r²SCAN+rVV10 run on Tl3Pa2PuTe6 (space group C2/m, #12) finished: distance to the convex hull = 27 meV atom⁻¹, cohesive energy of the solid = 4.15 eV/atom, density ρ = 8.35 g/cm³, spin-orbit-corrected formation energy per atom = -0.806 eV/atom
r2SCAN run on BiSc2OsO8 (space group Cmmm, #65) finished: distance to the convex hull = 56 meV atom⁻¹, cohesive energy of the solid = 5.66 eV/atom, density ρ = 6.92 g/cm³, spin-orbit-corrected formation energy per atom = -2.194 eV/atom
r²SCAN+rVV10 run on C12H18S6 (space group R-3, #148) finished: distance to the convex hull = 102 meV atom⁻¹, cohesive energy of the solid = 4.31 eV/atom, density ρ = 1.58 g/cm³
r²SCAN+rVV10 run on orange HgI2 (space group P4_2/nmc, #137) finished: distance to the convex hull = 5 meV atom⁻¹, cohesive energy of the solid = 1.54 eV/atom, density ρ = 6.25 g/cm³, spin-orbit-corrected formation energy per atom = -0.328 eV/atom; vs observed: HgI2 (red tetragonal, P42/nmc): density = 6.28 g/cm³ (298 K); HgI2 (α, tetragonal, P42/nmc): formation enthalpy = -0.363 eV/atom
r2SCAN run on Ba2CdF6 (space group Immm, #71) finished: distance to the convex hull = 54 meV atom⁻¹, cohesive energy of the solid = 4.72 eV/atom, density ρ = 5.33 g/cm³
r²SCAN+U run on Rb2Cu2Si8O19 (space group P2_1/m, #11) finished: distance to the convex hull = 0.0 meV atom⁻¹, density ρ = 2.90 g/cm³
r²SCAN+U run on CuMn(PO4)2 (space group P1, #1) finished: distance to the convex hull = 70 meV atom⁻¹, density ρ = 3.74 g/cm³
r²SCAN+rVV10 run on RbLiLa2Te4 (space group Cmcm, #63) finished: distance to the convex hull = 10 meV atom⁻¹, cohesive energy of the solid = 4.29 eV/atom, density ρ = 5.03 g/cm³, spin-orbit-corrected formation energy per atom = -1.666 eV/atom